DFT results

InSCl [P3m1]; optPBE-vdW; unit cell volume (Z = 1) 87.34 Å³; volume per atom 29.11 Å³
CdNa₂GeSe₄ [I4̄]; HSEsol; unit-cell volume (16 atoms) 447.7 Å³
CoCrBa₄As₄ [P1̄]; r2SCAN meta-GGA; unit-cell volume (Z = 2) 606.8 Å³
Ca3CoIrO6 [R-3c]; r2SCAN meta-GGA; volume of the conventional unit cell (hexagonal axes) 787.4 Å³; number of formula units Z 6
BiInO₄ [P2/c]; PET-OMAD-S (machine-learned potential); cell volume V (12 atoms) 157.2 Å³
NaSr2RuO6 [P21/c]; DFT (PBE); volume of the conventional unit cell 275.4 Å³; number of formula units Z 2; volume per atom 13.77 Å³
Ga₄MgLa [P6/mmm]; LAK; volume of the conventional unit cell (Z = 1) 127.2 Å³
HfCo₂Ge₂ [I4/mmm]; PET-OMat-S (machine-learned potential); unit cell volume (10 atoms) 145.3 Å³
Re₂MoNaO₆ [P6₃/mcm]; r2SCAN meta-GGA; unit-cell volume 248.4 Å³; number of formula units Z 2
VTiZrS₆ [P3m1]; r2SCAN+D3(BJ); unit cell volume (9 atoms) 177.2 Å³; volume per atom 19.69 Å³
MgTh₃C [Pm3̄m]; r2SCAN meta-GGA; cell volume V 134.6 Å³; number of formula units Z 1
Cu₃Bi₂Cs₃S₆ [C2/m]; r2SCANh; unit-cell volume (Z = 2) 779.8 Å³
calcium iridate (CaIrO₃) [P6₃22]; CHGNet 0.3.0 (machine-learned potential); unit cell volume 139.8 Å³; number of atoms in the cell 10; volume per atom 13.98 Å³
WTaNaKO₆ [R3m]; DFT (PBEsol); volume of the conventional unit cell (hexagonal axes, Z = 6) 727.8 Å³
ZrGeSi₂O₈ [P3m1]; r2SCAN meta-GGA; cell volume (12 atoms) 248.2 Å³
AuNbTa₂ [Ama2]; r2SCAN meta-GGA; volume of the conventional unit cell 283.2 Å³; number of atoms in the cell 16